Simulation summary

formula & symmetry & functional & result \\
\hline
PbSe & Cmcm, #63 & rev-vdW-DF2 & conventional cell volume (Z = 4) 229.6 Å³ \\
FrMoBr6 & C2/c, #15 & r²SCAN+U+rVV10 & conventional cell volume 1037 Å³; number of formula units Z 4; volume per atom 32.41 Å³ \\
BaPdSn2 & Pnma, #62 & r2SCAN & conventional cell volume (16 atoms) 433.7 Å³ \\
CaCoOS & Cmc2_1, #36 & PBEsol & conventional cell volume (Z = 4) 250.0 Å³ \\
TiMo5Al2 & P-4m2 & SevenNet-l3i5 (machine-learned potential) & conventional cell volume (Z = 1) 122.9 Å³; volume per atom 15.36 Å³ \\
ZnV2O6 & I4/mmm, #139 & r2SCAN & conventional cell volume 973.8 Å³; number of atoms in the cell 36 \\
Ni2GeSi & Pmc21 & PBEsol & conventional cell volume 99.77 Å³; number of formula units Z 2 \\
rock-salt MgSe & Fm-3m & r2SCAN & conventional cell volume 163.9 Å³; number of formula units Z 4 \\
InLiTe & Pnma, #62 & PET-OMat-S (machine-learned potential) & conventional cell volume (12 atoms) 334.6 Å³ \\
MgLiN & P42/mmc & vdW-DF3-opt1 & conventional cell volume (Z = 2) 68.74 Å³ \\
AlIn3Br12 & C2, #5 & rev-vdW-DF2 & conventional cell volume 972.0 Å³; number of atoms in the cell 32 \\
Ti3NbO8 & Immm & SevenNet-l3i5 (machine-learned potential) & conventional cell volume (24 atoms) 267.1 Å³; volume per atom 11.13 Å³ \\
Ba4Ga5 & P6_3/mmc, #194 & r2SCAN & conventional cell volume 549.0 Å³; number of atoms in the cell 18 \\
Ta2Si & Pnma, #62 & r²SCAN+SOC & conventional cell volume (12 atoms) 194.6 Å³ \\
Hg2BeTe3 & Cmc2_1, #36 & r²SCAN+rVV10 & conventional cell volume 717.8 Å³; number of formula units Z 4 \\
Ti2NiPtAl10 & I4/mmm, #139 & HSEsol & conventional cell volume 433.8 Å³; number of formula units Z 2; volume per atom 15.49 Å³ \\
Ca2N & R-3m, #166 & LDA & conventional cell volume (hexagonal axes) 200.5 Å³; number of formula units Z 3 \\
K2BaCr2O8 & R-3m, #166 & r2SCAN & conventional cell volume (hexagonal axes, Z = 3) 605.3 Å³ \\
Hf2Ni2Sn & Cmmm, #65 & PBEsol & conventional cell volume 168.8 Å³; number of atoms in the cell 10; volume per atom 16.88 Å³ \\
CuAu-I-type MnPd & - & WC & conventional cell volume (Z = 1) 28.22 Å³ \\
Hf2SeTe3 & P3m1, #156 & rVV10 & conventional cell volume 180.6 Å³; number of formula units Z 1; volume per atom 30.09 Å³ \\
MgLaAuGe2 & I-4m2, #119 & LDA & conventional cell volume 200.2 Å³; number of formula units Z 2 \\
Rb2W4O13 & Cmm2, #35 & r2SCAN & conventional cell volume 1110 Å³; number of atoms in the cell 76 \\
ZrICl & C2/m, #12 & r²SCAN+D3(BJ) & conventional cell volume (12 atoms) 324.3 Å³ \\
Mo3Ge2Si4 & P4/nmm & r2SCAN & conventional cell volume (Z = 2) 265.7 Å³ \\
Ta2NbWO6 & R3, #146 & PBEsol & conventional cell volume (hexagonal axes, Z = 3) 333.4 Å³ \\
Ta2NbCN2 & Cm & PBE & conventional cell volume 282.7 Å³; number of atoms in the cell 24 \\
Mg6SiCTe2 & Fm-3m, #225 & revTPSS & conventional cell volume (Z = 4) 852.5 Å³ \\
AgIn2Sn2 & Fmm2, #42 & TPSS & conventional cell volume 491.5 Å³; number of atoms in the cell 20 \\
chalcopyrite AgGaS2 & I-42d & r2SCAN & conventional cell volume 344.3 Å³; number of atoms in the cell 16 \\
ZnHfNb2N4 & Pnnm, #58 & r2SCAN & conventional cell volume 171.4 Å³; number of atoms in the cell 16 \\
MgMn3O4 & P-43m, #215 & r²SCAN+U & conventional cell volume 103.0 Å³; number of atoms in the cell 8; volume per atom 12.88 Å³ \\